With r2SCAN+rVV10 shifted to the HSE06 gap, we obtain for SnHgTl2Cl4 (space group C2/m) a calculated onset above band gap of 0.49 eV, an onset of direct absorption at 10 per μm of 3.51 eV, a direct absorption at 589 nm of 0.00 per μm and an efficiency of an ideal solar cell 0.5 μm thick by direct absorption of 8.3 %.
Calculations on C6H6N4O2 (space group P-1) with r2SCAN+rVV10 yield a bulk over shear modulus of 1.72, a longitudinal sound speed of 4.69 km/s, a transverse sound speed of 2.69 km/s, a mean sound speed of 2.98 km/s, a Debye temperature of 429 K and a minimum lattice thermal conductivity of 1.3 W/(m K).